DFT results

Calculations on TiN(001) on Ta2O5(100) (B-type pentoxide structure) with r2SCAN+rVV10 yield a vertical distance across the interface of 2.07 angstrom.
With GGA-PBEsol, we obtain for β-BiNbO4 ((010)-plane biaxial strain: +0.5%) an orientationally averaged effective hole mass (harmonic average) of 1.324 m_e, a strain energy of 0.323 meV atom⁻¹ and an average in-plane stress (tensile positive) of 0.919 GPa.
With r2SCAN shifted to the HSE06 gap, we obtain for PbCeWO6 (P-31c) a refractive index perpendicular to the c axis at 589 nm of 2.42 and a RI at 589 nm (along c) of 2.23.
With r2SCAN+U, we obtain for GeV2O4F2 (Pnma) a largest magnetic moment from the spin density integrated over an atomic sphere of 1.50 Bohr magnetons and an energy of the lowest competing magnetic order relative to the lowest altermagnetic order of -4.0 meV per magnetic atom.
With r2SCAN meta-GGA, we obtain for the 121Sb Mössbauer spectrum of Pd9InSb2 (P4/mmm) an antimony isomer shift referenced to InSb of 0.53 mm/s, a quadrupole coupling eQV_zz at the Sb site of -0.64 mm/s, a Vzz at the Sb nucleus of 1.45 ×10²¹ V/m² and a quadrupole asymmetry parameter for antimony of 0.00.
Calculations on HfNb5 (Cmmm) with r2SCAN meta-GGA yield a V/N of 18.7 Å³ per atom.
With r2SCAN meta-GGA, we obtain for Ti8RhPd3 (P4/mmm) an elastic shear modulus of 67.3 GPa, a modulus of elasticity in tension of 177 GPa, a ν of 0.31, a ρ of 7.07 g/cc, a bulk modulus of 156 GPa and an AU of 0.62.
Calculations on ScVB4 (Immm) with PBEsol+DMFT yield a largest long-lived d-shell local moment in the paramagnetic state of 0.121 Bohr magnetons, a largest instantaneous d-electron local moment of 1.784 Bohr magnetons and a quasiparticle mass enhancement of 1.172.
Calculations on LaNiRhSi2 (P4/nmm) with r2SCAN meta-GGA yield an imaginary dielectric function ε2 (interband only) at 3 eV of 11 and an imaginary dielectric function ε2 (interband only) at 5 eV of 10.
Calculations on LaAu5Ga2Sn (P4/mmm) with r2SCAN meta-GGA yield an unscreened Drude plasma energy of 5.34 eV, an unscreened plasma energy (minimum over polarisation directions) of 4.86 eV, a lowest bulk plasmon energy of 11.43 eV, a localised surface plasmon Q factor (−ε1/ε2) for 633 nm light of 0.14, a percentage of solar radiation absorbed by an opaque slab of 36 % and a visible light transmittance of a 10 nm film of 24 %.
Calculations on Ta4CSe5 (C2/m) with r2SCAN meta-GGA yield a Drude plasma frequency of 2.60 eV, an RMS Fermi velocity of 4.96 ×10⁵ m/s, an electrical resistivity times electron MFP of 38.8 ×10⁻¹⁶ Ω m², a min. plasma freq. of 1.15 eV, a largest principal plasma frequency of 4.08 eV and a resistivity–mean free path product along the best axis of 17.5 ×10⁻¹⁶ Ω m².
Calculations on β-Zn3(BO3)(PO4) with r2SCAN shifted to the HSE06 gap yield a long-wavelength refractive index of 1.70, an ε_inf of 2.88, a refractive index at 589 nm of 1.71, a birefringence in the long-wavelength limit of 0.023, a birefringence at 589 nm of 0.025 and an Abbe number of 64.
Calculations on the (001) face of Sc2MoO6 (P4_2/mnm) (4.6 Å slab) with GGA-PBEsol yield a surface electron affinity χ of 2.59 eV.
Calculations on Hf3CuZn2 (P4/mmm) with r2SCAN meta-GGA yield a perceptual lightness L* of 78, a CIE a* of -1, a CIELAB yellow-blue coordinate b* of 2 and a C* value in CIELAB color space of 2.
With r2SCAN meta-GGA, we obtain for Zr5Ga3O (P6_3/mcm) a magnitude of the O quadrupole coupling constant of 0.237 MHz and a position of the highest-frequency peak in the oxygen NQR spectrum of 0.071 MHz.
With MACE-MPA-0 (machine-learned potential), we obtain for Li6NI3 (P-3m1) a lowest zone-center optical phonon frequency (negative if imaginary) of 42.34 1/cm.
Calculations on YbZn2Sb2 (P-3m1) with r2SCAN+SOC (remark: The undoped crystal's own electrons and holes change the coefficient by 10 μV/K or more up to 10²¹ per cm³ at 300 K, up to 10²¹ at 600 K and up to 10²¹ at 900 K, and the second set's often at heavier doping and lower temperature too. Those values, of which some even have their sign reversed, hang on the overlap, and on giving electrons and holes the same relaxation time. r2SCAN can close a real gap) yield a S_undoped(300 K) of -46 μV K⁻¹, a S_undoped(600 K) of -63 μV K⁻¹ and a S_undoped(900 K) of -70 μV K⁻¹.
With HSE06 hybrid DFT, we obtain for Sc3C (R-3m) an electronic density of states near the Fermi level (within about 0.2 eV) of 0.896 states/eV per atom and a ⟨vF⟩ of 2.146 10⁵ m/s.
Calculations on Ca2AgAu2Zn (Ibam) with r2SCAN meta-GGA yield an elastic shear modulus of 19.6 GPa, a modulus of elasticity in tension of 53.2 GPa, a ν of 0.36, a ρ of 8.05 g/cc, a bulk modulus of 59.9 GPa and an AU of 0.32.
Calculations on TiInBi (Fddd) with r2SCAN meta-GGA yield a Drude plasma frequency of 2.60 eV, an RMS Fermi velocity of 3.05 ×10⁵ m/s, an electrical resistivity times electron MFP of 24.3 ×10⁻¹⁶ Ω m², a min. plasma freq. of 2.08 eV, a largest principal plasma frequency of 2.90 eV and a resistivity–mean free path product along the best axis of 19.4 ×10⁻¹⁶ Ω m².
With r2SCAN+rVV10, we obtain for the tetragonal MoO2(101)/Li2S(110) interface, lattice match 2 (remark: this method failed a lab check: work of separation) an interfacial work of separation of 0.941 J/m2.
With r2SCAN meta-GGA, we obtain for IrSi (P21/c) a cell length a of 4.603 angstrom, a lattice parameter b of 4.537 angstrom, a length of lattice vector c of 5.762 angstrom, a ρ of 13.26 g/cc, a mean nearest-neighbour (NN) spacing of 2.395 angstrom and a β (conventional cell) of 113.5 deg. When IrSi (Pnma) is measured, the density is 13.1 g/cm³.
Calculations on Y4GePTe2 (Cmmm) with PET-MAD-S 1.6 (machine-learned potential) yield a Debye temperature (elastic) of 297.2 K.
With r2SCAN with HSE06 band edges, we obtain for tantalum substituting for zirconium (TaZr) in Zr3N4 (Pnma) (Wyckoff position 4c at (0.07, 0.25, 0.12), chemical potentials set by the host's decomposition phases) (remark: further charges may be stable) a defect formation energy of the +1 charge state for EF at the valence band edge of -1.54 eV.
Calculations on lanthanum substituting for aluminum (LaAl) in Al7BN8 (Cm) (at (0.34, 0.24, 0.17) on the 4b Wyckoff position) with r2SCAN with HSE06 band edges (remark: further charges may be stable) yield a (+1/0) CTL above the VBM of 1.27 eV, a (+1/0) CTL below the CBM of 3.82 eV, a (0/-1) CTL above the VBM of 4.58 eV, a (0/-1) CTL below the CBM of 0.51 eV, a (-1/-2) CTL above the VBM of 5.00 eV and a (-1/-2) CTL below the CBM of 0.09 eV.
Calculations on SrLa2Co (R-3m) with r2SCAN meta-GGA yield a position of the reflectivity dip of 550 nm and a reflectance at the local minimum of the reflection spectrum of 52 %.
With r2SCAN+rVV10, we obtain for I23 Bi12GeO20(100) on F-43m GaN(100) an interfacial work of separation of 2.93 J/m2, a shortest interatomic distance across the interface of 1.84 angstrom and an interface dipole barrier of -4.00 eV.
With r2SCAN+rVV10, we obtain for the CoAl(110)/Cu(111) interface, lattice match 4 an interfacial work of separation of 3.49 J/m2, a shortest interatomic distance across the interface of 2.33 angstrom and a contact potential Vc of -0.0534 eV.
Calculations on VPd2Au (Cmcm) with HISS (remark: not the ground state) yield a magnetic moment of 0.68 μB per atom.
Calculations on tetragonal ZrO2 with r2SCAN meta-GGA yield a lowest zone-center optical phonon frequency (negative if imaginary) of 103.4 1/cm, a mean κ_lat (T = 300 K) of 5.586 W m-1 K-1, a 300 K lattice thermal conductivity (LTC) transverse to the c axis of 6.226 W m-1 K-1, a c-axis lattice thermal conductivity at 300 K of 4.306 W m-1 K-1 and a direction-averaged lattice contribution to the thermal conductivity at 300 K with every element isotopically pure of 5.606 W m-1 K-1. Measurements on it find a thermal conductivity of 2.3 W/(m K) (TZP ceramic), a thermal conductivity of 2.5 W/(m K) (tetragonal, ceramic, 293 K, Y2O3-stabilised (Y-TZP)) and a thermal conductivity of 3 W/(m K) (tetragonal (Y-TZP), ceramic, yttria-stabilised).
With r2SCAN meta-GGA, we obtain for Na2NiCrF7 (Imma) ((001)-plane biaxial strain: -0.5%) a CBM effective mass of 2.47 m_e.
With r2SCAN meta-GGA, we obtain for Sr2ScPuO6 (P2_1/c) a hole effective mass at 3° from the c axis of 5.1 m_e, a hole effective mass mh* at 3° from the (100) normal of 12 m_e and a m*h,b of 14 m_e.